Calculated properties

Nb₃Mo₂Ir (Cmmm) by DFT-r2SCAN => shear modulus 101 GPa, tensile modulus 265 GPa, Poisson's ratio 0.32, calculated density 11.1 g/cm³, B 241 GPa, Ranganathan–Ostoja-Starzewski anisotropy index 0.31
Sr2Te3 (P-1) by diffusion Monte Carlo on cohesion (with LDA's fixed nodes, against r²SCAN+rVV10) => diffusion Monte Carlo correction to the cohesive energy -0.12 eV per atom
GaAl₂NAs₂ (Imm2) by DFT-PBEsol => V/N 18.1 Å3/atom
Cs₂AgMnS₄ (Fddd) by r²SCAN+rVV10 => hole effective mass along the a axis 0.68 mₑ, m*h,∥c 5.8 mₑ, mh* along b 28 mₑ
In₄AlP₃Sb₂ (Imm2) by DFT-PBEsol => wavenumber of the lowest-lying optical phonon at the Brillouin zone centre (negative if imaginary) 30.94 1/cm
GeSi5 (P3m1) by DFT-r2SCAN => unit-cell edge length a 3.873 Å, c lattice constant 9.485 Å, calculated density 2.871 g/cm³, mean nearest-neighbour (NN) spacing 2.362 Å
Cs₂NaMnF₆ (I4/mmm) by r²SCAN+U => band-gap shift per unit pressure -23.0 meV/GPa, computed ∂Eg/∂(ln V) 0.93 eV, computed change in the smallest direct energy gap per unit volumetric strain 0.91 eV, log-log slope of magnetic moment versus volume 0.03, B 40.4 GPa
YBiO₃ (R3c), at 300 K by DFT-r2SCAN => lattice thermal conductivity along the a axis 3.4 W/(m·K), lattice thermal conductivity κl in the b direction 3.4 W/(m·K), c-axis lattice thermal conductivity 3.5 W/(m·K)
MgCoCl₄·8H₂O (P1̄) by r²SCAN+U+rVV10 shifted to the HSE06 gap => principal refractive index at 589 nm (42° from a) 1.58, 589 nm refractive index along an indicatrix axis inclined at 32° to b 1.60, principal refractive index at 589 nm (49° from a) 1.63
BaInAlGe₂ (P3m1) by DFT-r2SCAN => wavenumber of the lowest-lying optical phonon at the Brillouin zone centre (negative if imaginary) 53.20 1/cm
CuHgO₂ (P2₁/c) by DFT-r2SCAN => calculated density 9.42 g/cm³, signed distance to the hull of all other phases (positive above) 47 meV per atom, atomization energy per atom 3.05 eV per atom
rhombohedral LaAlO₃(101̄4) on top of orthorhombic RuSb₂(110) by r²SCAN+rVV10 with HSE06 band edges => VBM of LaAlO₃ relative to RuSb₂ -3.07 eV, CBM of LaAlO₃ relative to RuSb₂ 1.65 eV